- TaSbO4 (P-1), temperature: 300: DFT-HSE06 HSE06 lattice thermal conductivity κ_lat in the c direction at 300 K from the phonon Boltzmann equation 1.38 W/m·K
- Nd3WO6(BO3) (P6_3): DFT-r2SCAN 1D u_rms(Nd) at 298 K 0.068 Å, 1D u_rms(W) at 298 K 0.059 Å, 1D u_rms(B) at 298 K 0.073 Å, 1D u_rms(O) at 298 K 0.087 Å
- LaCdPS (R-3m), +5.4% shear strain between [0001] and [1-100]: HSE12 calculated band gap 1.55 eV
- Sc6SiS5 (C2/m): r2SCAN with the coupling to phonons γ (r2SCAN, with SOC correction if any) 17.80 mJ/(mol K²)
- thorium phosphide ThP2 (Pnma): DFT-r2SCAN main component Vzz of the EFG tensor at Th 4.64 ×10²¹ V/m², asymmetry parameter of the electric field gradient at Th 0.55, magnitude of CQ(Th) 349 MHz, highest Th NQR frequency 99.4 MHz
- Pd4Au3Ge (I4/mmm): DFT-r2SCAN total DOS at the Fermi energy calculated with SOC 0.42 per eV per atom
- LiAl3Si6 (Pmma): DFT-r2SCAN reflectance at a wavelength of 58.4 nm from time-dependent density functional theory 4.1 %, reflectance at a wavelength of 30.4 nm from time-dependent density functional theory 0.14 %, inverse absorption coefficient α⁻¹ at 58.4 nm from time-dependent density functional theory 123.3 nm, inverse absorption coefficient α⁻¹ at 30.4 nm from time-dependent density functional theory 314.7 nm
- zirconium niobium nitride ZrNbN (P4/nmm): DFT-r2SCAN formation energy per atom -1.26 eV/atom